First-principles data

HSE06 gives K2Au4AsP (space group No. 1) (remark: doubtful: it includes the strain energy of another functional's geometry) an E − E(I-4 ordering) of 1.646 meV per atom.